CaNiGa₂ in Cmcm, no. 63 by DFT-r2SCAN => energy above the convex hull 5 meV/atom, atomisation energy per atom 3.63 eV/atom, electronic DOS g(EF) 0.45 per eV per atom, unrenormalized Sommerfeld coefficient γ0 4.20 mJ/(mol K²), mass per unit volume 5.51 g cm⁻³
MnPd3Al in Cmcm by DFT-r2SCAN => energy above the convex hull 60 meV/atom, atomisation energy per atom 4.48 eV/atom, electronic DOS g(EF) 0.40 per eV per atom, unrenormalized Sommerfeld coefficient γ0 4.65 mJ/(mol K²), mass per unit volume 9.13 g cm⁻³
Nb₃Ir₄Zn in P4/mmm, no. 123 by DFT-r2SCAN => energy above the convex hull 59 meV/atom, atomisation energy per atom 6.68 eV/atom, electronic DOS g(EF) 0.76 per eV per atom, unrenormalized Sommerfeld coefficient γ0 14.40 mJ/(mol K²), mass per unit volume 15.08 g cm⁻³, formation energy per atom including spin-orbit coupling -0.512 eV/atom
Cs₂Co₂Cl₇ in C2/m, no. 12 by r2SCAN+U+rVV10 => energy above the convex hull 135 meV/atom, electronic DOS g(EF) 0.56 per eV per atom, unrenormalized Sommerfeld coefficient γ0 14.5 mJ/(mol K²), mass per unit volume 3.13 g cm⁻³
Nd₃PuN₄ in P2/c, no. 13 by DFT-r2SCAN (remark: 4f levels left out) => energy above the convex hull 2 meV/atom, electronic DOS g(EF) 0.35 per eV per atom, unrenormalized Sommerfeld coefficient γ0 6.56 mJ/(mol K²), mass per unit volume 9.20 g cm⁻³, net magnetic moment excluding 4f moments 0.00 μB per formula unit
V₃RuRh₄ in Amm2, no. 38 by DFT-r2SCAN => energy above the convex hull 32 meV/atom, atomisation energy per atom 5.63 eV/atom, electronic DOS g(EF) 0.76 per eV per atom, unrenormalized Sommerfeld coefficient γ0 14.40 mJ/(mol K²), mass per unit volume 10.25 g cm⁻³
Hf5IrZn4 in P4/mmm by DFT-r2SCAN => energy above the convex hull 45 meV/atom, atomisation energy per atom 4.87 eV/atom, electronic DOS g(EF) 0.34 per eV per atom, unrenormalized Sommerfeld coefficient γ0 7.9 mJ/(mol K²), mass per unit volume 12.7 g cm⁻³, formation energy per atom including spin-orbit coupling -0.387 eV/atom
Fe₃RhPt₁₂ in P4/mmm, no. 123 by DFT-r2SCAN => energy above the convex hull 12 meV/atom, atomisation energy per atom 5.70 eV/atom, electronic DOS g(EF) 0.92 per eV per atom, unrenormalized Sommerfeld coefficient γ0 34.6 mJ/(mol K²), mass per unit volume 18.42 g cm⁻³, formation energy per atom including spin-orbit coupling -0.212 eV/atom
YRh₃Sn₂ in P6mm, no. 183 by DFT-r2SCAN => energy above the convex hull 3 meV/atom, atomisation energy per atom 5.21 eV/atom, electronic DOS g(EF) 0.24 per eV per atom, unrenormalized Sommerfeld coefficient γ0 3.36 mJ/(mol K²), mass per unit volume 8.95 g cm⁻³, formation energy per atom including spin-orbit coupling -0.716 eV/atom
PaMnH5 in Immm by DFT-r2SCAN => energy above the convex hull 23 meV/atom, atomisation energy per atom 3.31 eV/atom, electronic DOS g(EF) 0.26 per eV per atom, unrenormalized Sommerfeld coefficient γ0 4.34 mJ/(mol K²), mass per unit volume 8.98 g cm⁻³, formation energy per atom including spin-orbit coupling -0.270 eV/atom
CaAlSn₂ in I4/mmm, no. 139 by DFT-r2SCAN => energy above the convex hull 103 meV/atom, atomisation energy per atom 3.36 eV/atom, electronic DOS g(EF) 0.30 per eV per atom, unrenormalized Sommerfeld coefficient γ0 2.88 mJ/(mol K²), mass per unit volume 4.81 g cm⁻³, formation energy per atom including spin-orbit coupling -0.310 eV/atom
Cu3Si in Cmcm by DFT-r2SCAN => energy above the convex hull 15 meV/atom, atomisation energy per atom 4.15 eV/atom, electronic DOS g(EF) 0.25 per eV per atom, unrenormalized Sommerfeld coefficient γ0 2.36 mJ/(mol K²), mass per unit volume 7.80 g cm⁻³
Sc₆Rh₂Ag in Immm, no. 71 by DFT-r2SCAN => energy above the convex hull 43 meV/atom, atomisation energy per atom 4.74 eV/atom, electronic DOS g(EF) 1.03 per eV per atom, unrenormalized Sommerfeld coefficient γ0 21.87 mJ/(mol K²), mass per unit volume 5.20 g cm⁻³
Mg2HfZrRh4 in P4/mmm by DFT-r2SCAN => energy above the convex hull 1 meV/atom, atomisation energy per atom 5.53 eV/atom, electronic DOS g(EF) 0.22 per eV per atom, unrenormalized Sommerfeld coefficient γ0 4.08 mJ/(mol K²), mass per unit volume 9.48 g cm⁻³, formation energy per atom including spin-orbit coupling -0.878 eV/atom
YSc12Zr5 in C2/m by DFT-r2SCAN => energy above the convex hull 66 meV/atom, atomisation energy per atom 4.43 eV/atom, electronic DOS g(EF) 1.07 per eV per atom, unrenormalized Sommerfeld coefficient γ0 45.5 mJ/(mol K²), mass per unit volume 4.02 g cm⁻³
Cr₂NiRh in Pmmn, no. 59 by DFT-r2SCAN => energy above the convex hull 16 meV/atom, atomisation energy per atom 4.33 eV/atom, electronic DOS g(EF) 0.83 per eV per atom, unrenormalized Sommerfeld coefficient γ0 7.80 mJ/(mol K²), mass per unit volume 8.71 g cm⁻³